L12 GaFe3, (111) slab, terminated by GaFe3 over GaFe3
functional: r²SCAN
average surface stress (f_xx + f_yy)/2 (positive in tension): 2.3 N/m

ScNdSb (I4/mmm), (101) slab, terminated by half a plane of Sc over Nd
functional: r²SCAN+rVV10
average surface stress (f_xx + f_yy)/2 (positive in tension): 1.1 N/m

L21 SnVFe2, (110) slab, terminated by SnVFe2 over SnVFe2
functional: r²SCAN
average surface stress (f_xx + f_yy)/2 (positive in tension): 2.2 N/m

CdNi4Nd (F-43m), (100) slab, terminated by half a plane of Nd over 2 Ni
functional: r²SCAN
average surface stress (f_xx + f_yy)/2 (positive in tension): 2.4 N/m